DFT results

When elpasolite Cs2NaLaCl6 is calculated with r2SCAN+rVV10, the E above hull is 17 meV atom⁻¹, the E_coh is 4.01 eV/atom and the ρ_calc is 3.29 g/cc. In the lab, Cs2NaLaCl6 (elpasolite, Fm-3m) shows a density of 3.26 g/cm³ (single crystal, Ce-doped).

When La2YMn4Sn4 intermetallic (No. 71) (6 GPa) is calculated with HSE06 (remark: not the ground state), the net spin moment is 1.55 Bohr magnetons per atom.

When Ge2WO5 (No. 5) is calculated with r2SCAN, the volume per atom is 16.2 Å^3/atom.

We ran HSE06 on the (021) face of MnF5 (manganese fluoride) (No. 62) (outermost layer half a layer of F, subsurface F, 2 F, Mn, 2 F, half a layer of F and F, from the bulk band edges) (remark: The electron affinity lies outside the usual range, so it may be wrong) and found that its surface electron affinity χ is 9.17 eV.